At the r2SCAN level, MgCo2Si (100) (P4/mmm) (half a plane of MgSi termination above 2 Co) shows a magnetic moment within the atomic spheres of the uppermost Co atoms of 1.17 μB.

According to r²SCAN+U, CaFe3Si4O12 (C2) has an enthalpy of formation of -2.70 eV atom⁻¹.

At the r²SCAN+U level, Er8Mn3Mo5O28 (C2) (remark: 4f moments left out; the magnetic order is undecided) shows a net magnetic moment μ of 0.00 Bohr magnetons per atom.

At the PET-MAD-S 1.6 (machine-learned potential) level, NiGe (P213) (uniaxially strained by +1% along [111]) shows a strain energy of 0.316 meV atom⁻¹ and a uniaxial stress σ (positive in tension) of 0.848 GPa.